First-principles data

| formula | space group | case | method | result |
|---|---|---|---|---|
| La<sub>3</sub>SiN<sub>4</sub>F(010) | No. 62 | top layer La, then N | r²SCAN | empty surface state depth below E<sub>C</sub> 0.71 eV; direction-averaged surface stress (tensile positive) 2.2 N/m |
| Ca<sub>2</sub>MoF<sub>8</sub> | No. 12 | - | r²SCAN+U | average second-order on-site IFC of Ca atoms 153 N/m; average second-order on-site IFC of Mo atoms 467 N/m; average second-order on-site IFC of F atoms 125 N/m |
| RaY2PdO5 | P4/mbm | - | r²SCAN | occupation n_4d per Y atom 1.2; VBM-referenced center of mass of the occupied Y 4d partial DOS -2.91 eV; occupation n_4d per Pd atom 8.6; VBM-referenced center of mass of the occupied Pd 4d partial DOS -2.40 eV; occupation n_2p per O atom 5.0; VBM-referenced center of mass of the occupied O 2p partial DOS -2.46 eV |
| FeIr<sub>3</sub>Ga<sub>2</sub> | No. 123 | - | PBEsol | D(E) averaged from about 0.2 eV below to about 0.2 eV above E<sub>F</sub> 0.486 states/eV per atom; spin polarization near the Fermi level -49.81 %; maximum local spin moment 3.015 μ_B |